Calculated properties

Compound & Space group & System & Method & Result \\
\hline
ZrTe3O8 & Ia-3 & - & HSEsol & enthalpy of formation -1.70 eV/atom \\
Au8Sc7NbS16 & C2/m & - & r2SCANh & enthalpy of formation -1.34 eV/atom \\
LiYbSb & Pnma & - & r2SCAN & average Bader volume of Li 3.7 Å^3; average Bader volume of Yb 19.1 Å^3; average Bader volume of Sb 48.2 Å^3 \\
ordered Hf0.5Zr0.5O2 & Pc & Ga_Hf–Y_Hf pair, chemically ordered alloy & PBE0 & pairing energy (Ga_Hf^× + Y_Hf′ ⇌ (Ga_Hf–Y_Hf)′, energy released on pairing) 0.17 eV; pairing energy (Ga_Hf′ + Y_Hf′ ⇌ (Ga_Hf–Y_Hf)′′, energy released on pairing) -0.06 eV \\